At the GGA-PBE level, KTiO3 (P4mm) shows a unit cell volume (Z = 1) of 77.44 Å³.